Computed values

With r2SCAN, we obtain for V6MnGa (space group Pm-3, #200) a percentage of the positive CTE contribution offset by negative-Grüneisen modes at 300 K (r2SCAN) of 0.00 % and a mean linear thermal expansion coefficient at 300 K within the full quasi-harmonic approximation (r2SCAN) of 8.3 10⁻⁶/K. With r2SCAN, we obtain for Na7Sr8Mg9 (space group R-3m) a percentage of the positive CTE contribution offset by negative-Grüneisen modes at 300 K (r2SCAN) of 0.00 %, a mean linear thermal expansion coefficient at 300 K within the full quasi-harmonic approximation (r2SCAN) of 30.6 10⁻⁶/K and an adiabatic temperature change with pressure dT_ad/dP (300 K, r2SCAN) of 21.3 K/GPa. Calculations on Mg2ZrO4 (space group C2/m, #12) with r2SCAN yield a percentage of the positive CTE contribution offset by negative-Grüneisen modes at 300 K (r2SCAN) of 1 %, a mean linear thermal expansion coefficient at 300 K within the full quasi-harmonic approximation (r2SCAN) of 7.8 10⁻⁶/K and a thermal expansion mismatch (r2SCAN mean αL over 300–1000 K vs. 5 × 10⁻⁶/K) of 4.29 10⁻⁶/K.